DFT results

At the AFQMC on cohesion (against r2SCAN) level, AgCu2AsS4 (I-42m) shows a correction by AFQMC to the cohesive energy of 0.01 eV per atom.

At the AFQMC on cohesion (against r2SCAN) level, wurtzite-derived Mg2SbN3 shows a correction by AFQMC to the cohesive energy of 0.03 eV per atom.

According to AFQMC on cohesion (against r2SCAN), Mg2ZnP2 (P3m1, No. 156) has a correction by AFQMC to the cohesive energy of -0.02 eV per atom.